| Compound | Symmetry | Functional | Result |
|---|---|---|---|
| Ni2RhPt3 | P4/mmm, tetragonal | r²SCAN | free-carrier plasma frequency 6.68 eV; RMS Fermi velocity 4.88 ×10⁵ m/s; ρλ 6.27 ×10⁻¹⁶ Ω m²; ħω_p,min 5.69 eV; plasma frequency along the direction where it is highest 7.13 eV; resistivity scaling figure of merit ρλ for the best axis 5.48 ×10⁻¹⁶ Ω m² |
| CaRuIrP2 | I-4m2, tetragonal | r²SCAN | ρ × λ (worst axis) 21.7 ×10⁻¹⁶ Ω m² |